Q: What does r²SCAN give for orthorhombic MgSiAsP [No. 24]?
A: The avg. on-site spring constant k of Mg is 96 N/m, the avg. on-site spring constant k of Si is 225 N/m, the avg. on-site spring constant k of As is 173 N/m and the avg. on-site spring constant k of P is 179 N/m.

Task: estimate the PET-OMat-S (machine-learned potential) result for Cd4La3CePd8 [R-3m].
Answer: compression modulus 66 GPa

Q: What does DD-RSH-CAM give for Sn on In's site in Ba2In2O5 [Ima2] (site 4a at 0 0 0.5) (remark: further charges may be stable)?
A: The (+1/0) defect level above the top of the valence band is 3.25 eV and the (+1/0) defect level below the bottom of the conduction band is 0.02 eV.

Q: What does r²SCAN give for MoN2 [P-6m2] (at 16 GPa)?
A: The lattice parameter along the a axis is 2.858 Å, the lattice parameter c is 3.851 Å, the ρ is 7.555 g/cm3, the mean distance to the closest neighbouring atom is 1.605 Å, the minimum distance from Mo to its nearest neighbors is 2.062 Å and the d_max from Mo to its first coordination shell is 2.062 Å.

Q: What does r²SCAN give for Sm2CoGa8 [P4/mmm]?
A: The interband ε2 at 3 eV is 19 and the interband ε2 at 5 eV is 7.1.

Q: What does r²SCAN give for hexagonal Mg₆RhIn₂ [No. 189]?
A: The elastic constant C11 is 102 GPa, the elastic constant C12 is 30.6 GPa, the elastic constant C13 is 30.9 GPa, the elastic constant C33 is 88.2 GPa and the elastic constant C44 is 25.9 GPa.

Task: estimate the r²SCAN result for the (001) surface of AgAsS [Pnma] (11.8 Å film).
Answer: surface energy 0.81 J m-2

Q: What does mBEEF give for Y2Zr2Ir4AlGa [C222]?
A: The near-Fermi-level density of states (DOS, window half-width ≈ 0.4 eV) is 0.673 states/eV per atom.

Task: estimate the r2SCAN+U+rVV10 shifted to the HSE06 gap result for α-CoI2 [P-3m1].
Answer: long-wavelength refractive index 2.30, ε∞ 5.28, optical constant n at 589 nm 2.44, double refraction at long wavelengths 0.071, optical anisotropy Δn (589 nm) 0.083 and photon energy at which the direct absorption coefficient reaches 1 μm⁻¹ 2.92 eV

Q: What does r²SCAN give for tetragonal LaMg₂InSn [No. 107]?
A: The ε′(633 nm) is 0.27 and the Im(ε) at 633 nm is 20.

Task: estimate the r2SCAN+SOC result for rhombohedral ordered InP₀.₈As₀.₂ [No. 166] (remark: doubtful).
Answer: near-Fermi-level density of states (DOS, window half-width ≈ 0.2 eV) 0.444 states/eV per atom

Q: What does r²SCAN give for Ag2Zn3O4 [Pmmm]?
A: The largest atom-resolved magnetic moment is 0.38 Bohr magnetons, the μ_0M_s is 0.00 T, the abs((N_↑ − N_↓)/(N_↑ + N_↓)) at EF is 0.00 % and the energetic preference for ferromagnetism over the lowest-lying alternative ordering is -24 meV per magnetic atom.

Q: What does r²SCAN give for the (C_N–Zr_Al) defect complex in aluminum nitride (AlN) (remark: C_N–Zr_Al(+4) may not be converged)?
A: The Eb (C_N[+3] + Zr_Al[+1] -> (C_N-Zr_Al)[+4], positive means attraction) is -0.47 eV.

Q: What does r2SCAN+U give for BaCo(SO4)2 [P-1] (at 300 K)?
A: The wavenumber below which modes carry 90% of the heat in a polycrystal with 100 nm grains is 264 1/cm.

Task: estimate the PBEsol result for cubic ScTi₄Cu₈Zn₃ [No. 221].
Answer: magnetic moment per atom 0.00 μB per atom

Task: estimate the r²SCAN result for hexagonal La₁₀Ga₃Ge₃ [No. 189].
Answer: ρλ product along the least favorable axis 59.0 ×10⁻¹⁶ Ω m² and spin polarization P of the electric current -46 %

Q: What does r²SCAN give for hexagonal TiTaSnC [No. 187]?
A: The reflectivity (450 nm) is 48 %, the reflectivity (550 nm) is 43 %, the reflectivity (633 nm) is 47 % and the reflectivity (650 nm) is 48 %.

Q: What does r2SCAN+SOC give for MgAl2Se4 [R-3m]?
A: The S (undoped, 900 K) is -794 uV/K.

Task: estimate the r²SCAN result for Na3Mg2SbO6 [C2/m].
Answer: shear modulus G 76.3 GPa, Young's modulus of elasticity 185 GPa, Poisson's coefficient ν 0.21, ρ 4.23 g/cm3, bulk modulus under hydrostatic loading 106 GPa and universal anisotropy index A^U 0.32

Task: estimate the r2SCAN+rVV10 result for FrKNaSb [P-3m1].
Answer: magnitude of the Sb quadrupole coupling constant 8.34 MHz and frequency of the uppermost Sb NQR line 2.50 MHz

Task: estimate the r2SCAN+rVV10 result for Hf₀.₅₁Si₀.₃₈Al₀.₁₁Ox glass (remark: a learned potential made the glass).
Answer: specific heat capacity in the harmonic approximation at 100 K 0.146 J g⁻¹ K⁻¹, specific heat capacity in the harmonic approximation at 150 K 0.221 J g⁻¹ K⁻¹, specific heat capacity in the harmonic approximation at 200 K 0.282 J g⁻¹ K⁻¹, specific heat capacity in the harmonic approximation at 250 K 0.330 J g⁻¹ K⁻¹, specific heat capacity in the harmonic approximation at room temperature 0.368 J g⁻¹ K⁻¹ and specific heat capacity in the harmonic approximation at 400 K 0.422 J g⁻¹ K⁻¹

Q: What does r2SCAN+rVV10 give for orthorhombic NaInBr₄ [No. 19]?
A: The Na a-axis RMS displacement at 298 K is 0.210 Å, the rms displacement u_rms of Na along [010] at T = 298 K is 0.210 Å, the root mean square atomic displacement (Na, ∥ c, 298 K) is 0.259 Å, the In a-axis RMS displacement at 298 K is 0.150 Å, the rms displacement u_rms of In along [010] at T = 298 K is 0.169 Å and the root mean square atomic displacement (In, ∥ c, 298 K) is 0.171 Å.

Q: What does r²SCAN give for orthorhombic Ca₃Ag₃P [No. 63]?
A: The interband ε2 at 0.5 eV is 25, the interband ε2 at 0.75 eV is 27, the interband ε2 at 1 eV is 22, the interband ε2 at 1.25 eV is 18, the interband ε2 at 1.5 eV is 15 and the interband ε2 at 2 eV is 14.

Q: What does r²SCAN give for tetragonal HfSc₃Ta₄Ga₄ [No. 107] (uniaxially strained by -3% along [100])?
A: The minimum optical phonon frequency ω_min at the Γ point (imaginary modes negative) is 51.12 1/cm.